Calculated properties

Task: estimate the DFT-r2SCAN result for Sc₃Pd₄Ag intermetallic (No. 166).
Answer: 3d orbital population per Sc atom (occupied states) 1.7, scandium 3d band centre (filled states only, Fermi level at zero) -2.59 eV, 4d orbital population per Pd atom (occupied states) 9.3, palladium 4d band centre (filled states only, Fermi level at zero) -3.49 eV, 4d orbital population per Ag atom (occupied states) 9.8 and silver 4d band centre (filled states only, Fermi level at zero) -4.95 eV

Q: What does r²SCAN+rVV10 give for C10H13NaO9 (P-1)?
A: The closest H–O contact distance is 0.97 Å, the closest H–C contact distance is 1.08 Å, the closest C–O contact distance is 1.23 Å, the shortest C–C distance is 1.47 Å and the closest Na–O contact distance is 2.27 Å.

Task: estimate the r²SCAN+rVV10 shifted to the HSE06 gap result for C₁₁H₁₆O₂ (No. 4).
Answer: optical absorption edge at 1 μm⁻¹ (direct transitions only) 4.85 eV, computed absorption onset relative to the band gap 0.05 eV, optical absorption edge at 10 μm⁻¹ (direct transitions only) 5.76 eV, absorption coefficient at 589 nm from direct transitions 0.00 per μm and ideal solar cell efficiency η (thickness L = 0.5 μm, direct absorption) 0.0 %

Q: What does DFT-r2SCAN give for scandium indium telluride (ScInTe₃) (No. 36)?
A: The non-SOC r2SCAN band gap is 0.76 eV.

Q: What does DFT-r2SCAN give for LaRh2In5 (Immm)?
A: The CIE 1976 lightness is 76, the a* coordinate in CIELAB color space is 3, the CIELAB b* is 1 and the C* value in CIELAB color space is 3.

Task: estimate the r²SCAN+rVV10 result for Cs₂LiCmI₆ (No. 225).
Answer: spin splitting between the valence band edges 0.00 eV and conduction band edge splitting ΔE_c between spin channels 0.69 eV

Task: estimate the DFT-HSE06 result for V3S5 (P-1).
Answer: computed bandgap E_g for a single spin orientation 1.36 eV

Q: What does r²SCAN+U give for Mn₃GeO₆ (No. 146)?
A: The elastic constant C15 is -7.1 GPa.

Task: estimate the DFT-HSE06 result for the (100) surface of cubic RbCdF3 (Pm-3m) (ending in CdF2 over RbF, from the bulk band edges).
Answer: valence band maximum below the vacuum level 7.44 eV

Q: What does DFT-r2SCAN give for barium scandium molybdenum oxide (Ba₃Sc₂MoO₉) (No. 164)?
A: The high-frequency edge of the phonon DOS is 791 cm⁻¹, the DOS-weighted average phonon frequency ω_av is 305 cm⁻¹, the Debye temperature from the first moment of the phonon density of states is 584 K, the maximum phonon gap is 141 cm⁻¹, the ZPE is 56.7 meV atom⁻¹ and the constant-volume specific heat (Cv, 298 K) is 0.410 J/(g K).

Task: estimate the r²SCAN, against HSE06's band edges result for Zn at the Al position in indium aluminum nitride (InAlN₂) (No. 33).
Answer: acceptor CTL w.r.t. VBM 1.12 eV and depth ΔE of the deepest defect level from the closer of E_c and E_v 1.12 eV

Q: What does DFT-HSE06 give for PuLi₂SbS₄ (No. 10)?
A: The computed band gap E_g is 1.68 eV.

Q: What does r²SCANh give for indium rhodium vanadium oxide (In₁₂RhV₃O₂₈) (No. 1) (remark: the magnetic order is undecided)?
A: The highest magnetic moment on any atom is 0.88 μ_B and the μ_0M_s is 0.04 T.

Task: estimate the DFT-HSE06 result for chalcopyrite ZnGeAs2 (I-42d).
Answer: computed lowest direct bandgap 1.12 eV
Experimentally, it has a band gap of 1.15 eV.

Task: estimate the r²SCAN+U result for SrMnCr2O8 (P-3m1).
Answer: mean-field transition temperature T_MF 22 K and Weiss temperature 22 K

Q: What does DFT-r2SCAN give for zirconium aluminum silicide (Zr₂Al₃Si₂) (No. 12)?
A: The DOS at E_F is 0.36 per eV per atom.